Calculated properties

DFT-r2SCAN gives the (100) surface of rock-salt MgS [Fm-3m] a surface ionization potential of 5.7 eV.
DFT-HSE06 gives GaTaF$_{6}$ (110) [#225] (2 F termination above GaTaF$_{2}$, from the bulk band edges) a surface ionization potential of 8.5 eV.